Calculated properties

| Compound | Symmetry | Theory | Result |
|---|---|---|---|
| Sn₄AuNi₃La₂ | P4̄m2, No. 115 | r2SCAN | CIELAB lightness 74; redness (a*) 1; yellowness (b*) 7; metric chroma C*ab 7 |
| Al₂Au₃Zr₂ | C2/m, No. 12 | r2SCAN | CIELAB lightness 79; redness (a*) -1; yellowness (b*) 2; metric chroma C*ab 2 |
| CuIr₃La₂Ge₄ | P4̄m2, No. 115 | r2SCAN | CIELAB lightness 74; redness (a*) 3; yellowness (b*) 9; metric chroma C*ab 10 |
| InAuSb | P3m1, No. 156 | r²SCAN+rVV10 | CIELAB lightness 91; redness (a*) 0.00; yellowness (b*) -2; metric chroma C*ab 2 |
| PrCuPb | P63/mmc | r2SCAN | CIELAB lightness 72; redness (a*) 2; yellowness (b*) 6 |
| AlPtLaSi₂ | I4mm, No. 107 | r2SCAN | CIELAB lightness 79; redness (a*) 0.00; yellowness (b*) 4; metric chroma C*ab 4 |
| Zr₄ScTe₈ | R3̄m, No. 166 | r²SCAN+rVV10 | CIELAB lightness 61; redness (a*) 9; yellowness (b*) 6; metric chroma C*ab 11 |
| Rh₂SbAs | P2₁/m, No. 11 | r2SCAN | CIELAB lightness 76; redness (a*) 0.00; yellowness (b*) 4; metric chroma C*ab 4 |
| Pt₃RhCa₂Si₄ | P4̄m2, No. 115 | r2SCAN | CIELAB lightness 81; redness (a*) -3; yellowness (b*) 7; metric chroma C*ab 8 |
| Al₂AuBa | R3m, No. 160 | r2SCAN | CIELAB lightness 70; redness (a*) -2; yellowness (b*) -2; metric chroma C*ab 3 |
| NaCl-type gallium monotelluride | - | r2SCAN | CIELAB lightness 83; redness (a*) -12; yellowness (b*) 3; metric chroma C*ab 12 |
| Al₂IrCr | Fm3̄m, No. 225 | r2SCAN | CIELAB lightness 68; redness (a*) 2; yellowness (b*) 0.00; metric chroma C*ab 2 |
| TiZr₆Hf | Amm2, No. 38 | r2SCAN | CIELAB lightness 83; redness (a*) -1; yellowness (b*) 2; metric chroma C*ab 2 |
| Ag₄MgBa₂Ge₃ | P4̄m2, No. 115 | r2SCAN | CIELAB lightness 77; redness (a*) 1; yellowness (b*) 10; metric chroma C*ab 10 |
| InAuY₄O | Cmcm, No. 63 | r2SCAN | CIELAB lightness 77; redness (a*) 0.00; yellowness (b*) 6; metric chroma C*ab 6 |
| CuNiSc₂ | P4/mmm, No. 123 | r2SCAN | CIELAB lightness 65; redness (a*) 0.00; yellowness (b*) 0.00; metric chroma C*ab 0.00 |
| TiCu₆GeSe₈ | F4̄3m, No. 216 | r2SCAN | CIELAB lightness 65; redness (a*) -6; yellowness (b*) -6; metric chroma C*ab 8 |
| GaRh₂Mg₂Sc₅ | P4/mbm, No. 127 | r2SCAN | CIELAB lightness 76; redness (a*) 1; yellowness (b*) 4; metric chroma C*ab 4 |
| Sc3TiPt12 | P4/mmm | r2SCAN | CIELAB lightness 82; redness (a*) -2; yellowness (b*) -1; metric chroma C*ab 2 |
| FeNiRhCu | F-43m | r2SCAN | CIELAB lightness 86; redness (a*) -5; yellowness (b*) 5; metric chroma C*ab 7 |
| Pd3PtAu2 | P4/mmm | r2SCAN | CIELAB lightness 84; redness (a*) 1; yellowness (b*) 5; metric chroma C*ab 5 |
| Zn₂Ag₂Ba₃ | Immm, No. 71 | r2SCAN | CIELAB lightness 84; redness (a*) -4; yellowness (b*) 7; metric chroma C*ab 8 |
| Ir₃PdSe₈ | C2/m, No. 12 | r²SCAN+rVV10 | CIELAB lightness 72; redness (a*) -1; yellowness (b*) 5; metric chroma C*ab 5 |
| Ag₄Mg₅Sc | P4/mmm, No. 123 | r2SCAN | CIELAB lightness 86; redness (a*) 1; yellowness (b*) -3; metric chroma C*ab 3 |
| Hf₂C | Pnma, No. 62 | r2SCAN | CIELAB lightness 67; redness (a*) 4; yellowness (b*) 2; metric chroma C*ab 4 |
| GaCuPd₂ | Fm3̄m, No. 225 | r2SCAN | CIELAB lightness 79; redness (a*) 1; yellowness (b*) 10; metric chroma C*ab 10 |
| CuMgIn2Te4 | I-42m | r²SCAN+rVV10 | CIELAB lightness 60; redness (a*) -1; yellowness (b*) 1; metric chroma C*ab 1 |
| Ti₂Hf₂N₃ | C2/m, No. 12 | r2SCAN | CIELAB lightness 76; redness (a*) -1; yellowness (b*) -5; metric chroma C*ab 5 |
| Sc₅CBi₂Sb | P4/mmm, No. 123 | r2SCAN | CIELAB lightness 69; redness (a*) 0.00; yellowness (b*) -2; metric chroma C*ab 2 |
| ZnRh₃W₂ | P4/mmm, No. 123 | r2SCAN | CIELAB lightness 82; redness (a*) 0.00; yellowness (b*) 2; metric chroma C*ab 2 |
| BiRh₂Ca₂ | C2/c, No. 15 | r2SCAN | CIELAB lightness 77; redness (a*) -2; yellowness (b*) 2; metric chroma C*ab 3 |
| HfNi3 | P63/mmc | r2SCAN | CIELAB lightness 81; redness (a*) 2; yellowness (b*) -1; metric chroma C*ab 2 |